First-principles data

According to diffusion Monte Carlo on cohesion (with LDA's fixed nodes, against r2SCAN), hexagonal antiperovskite Ba3SbN has a DMC correction to the cohesive energy of -0.17 eV per atom.

According to diffusion Monte Carlo on cohesion (with LDA's fixed nodes, against r2SCAN), SiTeS (P21/c) has a DMC correction to the cohesive energy of 0.04 eV per atom.